{"formula": "Ca1 Mg3 O4", "sg": "Pmmm", "case": "at a temperature of 600 K", "xc": "r²SCAN", "κ_L [W/(m·K)]": 5.0, "phonon thermal conductivity of the isotopically pure crystal [W/(m·K)]": 5.1, "lattice thermal conductivity including grain-boundary scattering (100 nm grains) [W/(m·K)]": 4.0, "thermal diffusivity due to phonons [mm²/s]": 1.4, "constant-volume volumetric heat capacity ρc_v [MJ/(m³ K)]": 3.68, "heat-capacity-weighted anharmonic phonon linewidth as a percentage of frequency": 7.5}
{"formula": "perovskite HoVO₃", "case": "at a temperature of 600 K", "xc": "r2SCAN+U", "κ_L [W/(m·K)]": 3.3, "phonon thermal conductivity of the isotopically pure crystal [W/(m·K)]": 3.4, "lattice thermal conductivity including grain-boundary scattering (100 nm grains) [W/(m·K)]": 2.7, "thermal diffusivity due to phonons [mm²/s]": 0.96, "constant-volume volumetric heat capacity ρc_v [MJ/(m³ K)]": 3.49, "heat-capacity-weighted anharmonic phonon linewidth as a percentage of frequency": 4.1}
{"formula": "CuMnHfS4", "sg": "Imma", "case": "at 600 K", "xc": "r²SCAN", "phonon thermal conductivity along the a axis [W/(m·K)]": 2.2, "lattice contribution to the b-axis thermal conductivity [W/(m·K)]": 1.9, "κ_L,c [W/(m·K)]": 1.4}
{"formula": "InB5O8(OH)2", "sg": "C2", "case": "at 600 K", "xc": "r²SCAN", "phonon thermal conductivity along the a axis [W/(m·K)]": 7.2, "lattice contribution to the b-axis thermal conductivity [W/(m·K)]": 7.3, "κ_L,c [W/(m·K)]": 6.5}
{"formula": "Ba1 S4 Sm2", "sg": "Pnma", "case": "at a temperature of 600 K", "xc": "r2SCAN+rVV10", "phonon thermal conductivity along the a axis [W/(m·K)]": 0.92, "lattice contribution to the b-axis thermal conductivity [W/(m·K)]": 2.2, "κ_L,c [W/(m·K)]": 1.2}
{"formula": "Ba4Hf3TiO12", "sg": "Amm2", "case": "at 300 K", "xc": "r²SCAN", "phonon thermal conductivity along the a axis [W/(m·K)]": 4.6, "lattice contribution to the b-axis thermal conductivity [W/(m·K)]": 6.2, "κ_L,c [W/(m·K)]": 6.1}
{"formula": "Sr3AlP3", "sg": "Pnma", "case": "at 600 K", "xc": "r2SCAN+rVV10", "κ_L [W/(m·K)]": 1.4, "phonon thermal conductivity of the isotopically pure crystal [W/(m·K)]": 1.4, "lattice thermal conductivity including grain-boundary scattering (100 nm grains) [W/(m·K)]": 1.1, "thermal diffusivity due to phonons [mm²/s]": 0.89, "constant-volume volumetric heat capacity ρc_v [MJ/(m³ K)]": 1.56, "heat-capacity-weighted anharmonic phonon linewidth as a percentage of frequency": 3.6}
{"formula": "Ca3MnO4", "sg": "C2/m", "case": "at 300 K", "xc": "r2SCAN+U", "phonon thermal conductivity along the a axis [W/(m·K)]": 5.0, "lattice contribution to the b-axis thermal conductivity [W/(m·K)]": 6.5, "κ_L,c [W/(m·K)]": 4.7}